Simulation summary

With r2SCAN+U, at the ground state's structure, we obtain for NaBaLaSiO5 (space group Ima2) an estimated energy of the trivalent cerium 5d state below the bottom of the conduction band of 0.84 eV.

Calculations on YLa3O6 (space group Ibca) with r2SCAN+U, at the ground state's structure yield an estimated energy of the trivalent cerium 5d state below the bottom of the conduction band of 0.33 eV.